DFT results

Formula	Space group	Theory	Magnetic moment [μB/formula unit]
KScSeS	R3m, rhombohedral	HSE06+D3	0.00
Mg15CdO16	Cmmm, orthorhombic	HSE	0.00